DFT results

r2SCAN+rVV10 gives C8H11N5 (space group P-1) a mean Bader charge (C) of 0.27 e and a mean Bader charge (N) of -0.70 e. r2SCAN+U+rVV10 predicts that Ge3VCl9 (space group Cc) has a calculated band gap of 1.20 eV. r2SCAN+U gives RbMoS2O8 (space group P-3) (300 K) a cubic forces at classical thermal displacements percent of harmonic of 13. HSE06 gives BiIr2AsS2 (space group P2_1) a shear modulus (Hill average) of 101.1 GPa, a Young's modulus (Hill average) of 250.9 GPa, an energy of mixing from IrBiS and IrAsS in the P213 structure of 67.04 meV/atom, a Poisson's ratio (Hill average) of 0.241, a longitudinal speed of sound in a polycrystal of 5.100 km/s and a transverse speed of sound in a polycrystal of 2.980 km/s.